crystal; space group; case; method; emission linewidth at 300 K for hole capture by the 0 charge state [eV]
InMg2PN4; Pmn21; point defect Fe_Mg; r2SCAN with HSE06 band edges; 0.49